Calculated properties

## ordered Sn0.5Ge0.5Te (P2/m)
strained cells' levels (r²SCAN, without spin-orbit coupling) results
conduction-band deformation potential: 2.3 eV

## ordered Mg0.5Cd0.5Te0.5Se0.5 (R3m)
strained cells' levels (r²SCAN, without spin-orbit coupling) results
conduction-band deformation potential: 3.4 eV